Computed values

compound	symmetry	functional	remark	magnetic moment [μB per formula unit]
CsMgScTe₃	Cmcm	r2SCAN+rVV10	-	0.00
Al₃O₄F	Cc	r2SCAN+rVV10	-	0.00
LaMn₂B₂	Fmmm	DFT (PBEsol)	another spin order may be lower	2.92
Li₄Fe₃NiO₈	R-3m	DFT-LDA	another spin order may be lower	4.47
WCo4Au4	Cm	DFT (r2SCAN)	another spin order may be lower	7.25
Ta₅AlSb₂	I4/mcm	DFT (PBEsol)	-	0.00
Mg₃In₂P₄	P-3m1	DFT (r2SCAN)	-	0.00
Ir₄Sb₃Te₅	R3	DFT (r2SCAN)	-	0.00
CaPt₃O₆	Cmmm	DFT (r2SCAN)	-	0.00
Sm₃CoSn	Pm-3m	DFT (r2SCAN)	doubtful; another spin order may be lower	16.96
CoPd₂Ni₃	Amm2	DFT (r2SCAN)	another spin order may be lower	5.00
CaAl2Si2-type BaMg₂As₂	-	hybrid DFT (HSE06)	-	0.00
Ca5P8	C2/m	DFT (r2SCAN)	-	0.00
Y₂CdWO₇	Cmcm	DFT (r2SCAN)	-	0.00
Sr₃Mo₂Se₇	I4/mmm	hybrid DFT (HSE06)	another spin order may be lower	3.89
CaTiSiO₅	C2/c	r2SCAN+rVV10	-	0.00